CaNi3Ge2 (space group P6/mmm) was studied in r2SCAN, where its calcium electric field gradient (Vzz) equals 0.88 ×10²¹ V/m², its quadrupole asymmetry parameter for calcium equals 0.00, its abs(CQ) for Ca equals 0.866 MHz, its frequency of the uppermost Ca NQR line equals 0.185 MHz, its nickel electric field gradient (Vzz) equals -2.57 ×10²¹ V/m² and its quadrupole asymmetry parameter for nickel equals 0.01.
SrCuMn2O5 (space group Pbcn) was studied in r2SCAN+U, where its magnetic moment equals 0.8 μB per atom.
Within r2SCAN+rVV10 with HSE06 band edges, bismuth-site tellurium (TeBi) in LaMg3Bi3 (space group R-3) (in the growth that favours it most) (remark: further charges may be stable) is found to have a defect formation energy with EF halfway between the VBM and CBM of 0.36 eV.
Within r2SCAN, NbCoB2 (space group Pnma) is found to have an abs(CQ) for Co of 54.3 MHz and a frequency of the uppermost Co NQR line of 11.1 MHz.
Within revPBE+D3, Ba2TiO4 (space group P21/c) is found to have a cell parameter a of 6.150 Å, a lattice parameter b of 7.682 Å, a length of lattice vector c of 11.884 Å and a unit-cell angle β of 117.57 deg.
Within r2SCAN, RuNi3Si8 (space group Pm-3m) (+2.4% biaxial strain in the (001) plane) is found to have a 300 K lattice-scattering resistivity in the basal plane of 14.94 micro-ohm cm, a ρph(300 K) along c of 17.53 micro-ohm cm, an electron-phonon coupling strength λ of 0.310 and an electron mean free path λ (300 K) of 13.94 nm.
Within GW (G0W0 from HSE06), Zr2TiMo4Se14 (space group P312) (start: HSE06) is found to have a computed band gap Eg of 0.7 eV.
Within RS-DDH, K2NaLaF6 (space group P4/mcc) is found to have a computed band gap Eg of 9.5 eV.